Computed values

According to PBEsol+DMFT at 600 K with a fixed double counting, Mg12Co3Ru5 (R3) (double counting: fixed, bands: pbesol, kelvin: 600) has a percentage of magnetic-ion-derived states at the poorer edge of the DMFT gap Eg, reported as 0 if Eg is zero or set by a wide band of 0.00 %.
According to r²SCAN+DMFT at 600 K with U = 6.9 eV and a fixed double counting, NiPd₃Cu₂ (P3̄m1) (u: 6.9, double counting: fixed, bands: r2scan, kelvin: 600) has a percentage of magnetic-ion-derived states at the poorer edge of the DMFT gap Eg, reported as 0 if Eg is zero or set by a wide band of 0.00 %.
According to PBEsol+DMFT at 600 K with a fixed double counting, TiTe₃ (P2₁/m) has a percentage of magnetic-ion-derived states at the poorer edge of the DMFT gap Eg, reported as 0 if Eg is zero or set by a wide band of 0.00 %.
At the PBEsol+DMFT at 600 K with a fixed double counting level, Re₃Tc₃MnB₃ (P6₃mc) (double counting: fixed, kelvin: 600) shows a percentage of magnetic-ion-derived states at the poorer edge of the DMFT gap Eg, reported as 0 if Eg is zero or set by a wide band of 0.00 %.
According to r²SCAN+DMFT at 600 K with a fixed double counting, Mn2Ni3Ga (P-3m1) (double counting: fixed, bands: r2scan, kelvin: 600) has a percentage of magnetic-ion-derived states at the poorer edge of the DMFT gap Eg, reported as 0 if Eg is zero or set by a wide band of 0.00 % and an average long-lived magnetic moment of the Mn atoms from DMFT of 3.52 μ_B.
At the r²SCAN+DMFT at 600 K with a fixed double counting level, MnAl₃ (I4/mmm) shows a percentage of magnetic-ion-derived states at the poorer edge of the DMFT gap Eg, reported as 0 if Eg is zero or set by a wide band of 0.00 % and an average long-lived magnetic moment of the Mn atoms from DMFT of 1.57 μ_B.
According to r²SCAN+DMFT at 600 K with a fixed double counting, Ni2In-type MnNiGa has a percentage of magnetic-ion-derived states at the poorer edge of the DMFT gap Eg, reported as 0 if Eg is zero or set by a wide band of 0.00 % and an average long-lived magnetic moment of the Mn atoms from DMFT of 3.26 μ_B.
According to PBEsol+DMFT at 600 K, SrMnN₂ (Pbca) (double counting: following, bands: pbesol, kelvin: 600) has a percentage of magnetic-ion-derived states at the poorer edge of the DMFT gap Eg, reported as 0 if Eg is zero or set by a wide band of 0.00 % and an average long-lived magnetic moment of the Mn atoms from DMFT of 2.18 μ_B.
According to PBEsol+DMFT at 600 K, TiTaN (P3m1) has a percentage of magnetic-ion-derived states at the poorer edge of the DMFT gap Eg, reported as 0 if Eg is zero or set by a wide band of 0.00 %.
At the r²SCAN+DMFT at 600 K with a fixed double counting level, LiMgCo₃Sn₃ (P3̄m1) (double counting: fixed, bands: r2scan, kelvin: 600) shows a percentage of magnetic-ion-derived states at the poorer edge of the DMFT gap Eg, reported as 0 if Eg is zero or set by a wide band of 0.00 %.
At the r²SCAN+DMFT at 600 K with a fixed double counting level, NaMg₅Ni₂O₈ (Immm) (double counting: fixed, bands: r2scan, kelvin: 600) shows a percentage of magnetic-ion-derived states at the poorer edge of the DMFT gap Eg, reported as 0 if Eg is zero or set by a wide band of 0.00 %.
According to r²SCAN+DMFT at 600 K with a fixed double counting, B2 CoAl (double counting: fixed, bands: r2scan, kelvin: 600) has a percentage of magnetic-ion-derived states at the poorer edge of the DMFT gap Eg, reported as 0 if Eg is zero or set by a wide band of 0.00 %.
At the PBEsol+DMFT at 600 K level, Ti₄CN₃ (R3̄m) shows a percentage of magnetic-ion-derived states at the poorer edge of the DMFT gap Eg, reported as 0 if Eg is zero or set by a wide band of 0.00 %.
At the PBEsol+DMFT at 600 K with U = 7.6 eV and a fixed double counting level, Sc₄Fe₄Ge₇ (I4/mmm) (u: 7.6, double counting: fixed, bands: pbesol, kelvin: 600) shows a percentage of magnetic-ion-derived states at the poorer edge of the DMFT gap Eg, reported as 0 if Eg is zero or set by a wide band of 0.00 %.
According to PBEsol+DMFT at 600 K with a fixed double counting, Hf₄NbC₅ (R3̄m) has a percentage of magnetic-ion-derived states at the poorer edge of the DMFT gap Eg, reported as 0 if Eg is zero or set by a wide band of 0.00 %.
According to r²SCAN+DMFT at 600 K, Li₃FeN₂ (Ibam) (double counting: following, bands: r2scan, kelvin: 600) has a percentage of magnetic-ion-derived states at the poorer edge of the DMFT gap Eg, reported as 0 if Eg is zero or set by a wide band of 0.00 %.
At the PBEsol+DMFT at 600 K with a fixed double counting level, FeAu₃ (P4/mmm) shows a percentage of magnetic-ion-derived states at the poorer edge of the DMFT gap Eg, reported as 0 if Eg is zero or set by a wide band of 0.00 %.
At the r²SCAN+DMFT at 600 K with J = 0.3 eV and a fixed double counting level, Zr3Co2Pd2Sn3 (I-4m2) (j: 0.3, double counting: fixed, bands: r2scan, kelvin: 600) shows a percentage of magnetic-ion-derived states at the poorer edge of the DMFT gap Eg, reported as 0 if Eg is zero or set by a wide band of 0.00 %.
According to r²SCAN+DMFT at 600 K with a fixed double counting, Ti₃OsIr (P4/mmm) has a percentage of magnetic-ion-derived states at the poorer edge of the DMFT gap Eg, reported as 0 if Eg is zero or set by a wide band of 0.00 %.
At the r²SCAN+DMFT at 600 K with a fixed double counting level, Co₃Te₄ (Fd3̄m) (double counting: fixed, bands: r2scan, kelvin: 600) shows a percentage of magnetic-ion-derived states at the poorer edge of the DMFT gap Eg, reported as 0 if Eg is zero or set by a wide band of 0.00 %.
At the r²SCAN+DMFT at 600 K with a fixed double counting level, Li₂Mg₃VMo₆N₁₂ (P3̄1m) (double counting: fixed, bands: r2scan, kelvin: 600) shows a percentage of magnetic-ion-derived states at the poorer edge of the DMFT gap Eg, reported as 0 if Eg is zero or set by a wide band of 0.00 %.
At the r²SCAN+DMFT at 600 K with a fixed double counting level, Fe₃InSn₂ (P6/mmm) shows a percentage of magnetic-ion-derived states at the poorer edge of the DMFT gap Eg, reported as 0 if Eg is zero or set by a wide band of 0.00 %.
According to r²SCAN+DMFT at 600 K with a fixed double counting, Mn₂FeB₂ (Cmmm) (double counting: fixed, bands: r2scan, kelvin: 600) has a percentage of magnetic-ion-derived states at the poorer edge of the DMFT gap Eg, reported as 0 if Eg is zero or set by a wide band of 0.00 %.
At the r²SCAN+DMFT at 600 K with a fixed double counting level, Sc3Ti2Co2Pd13 (P4/mmm) (double counting: fixed, bands: r2scan, kelvin: 600) shows a percentage of magnetic-ion-derived states at the poorer edge of the DMFT gap Eg, reported as 0 if Eg is zero or set by a wide band of 0.00 %.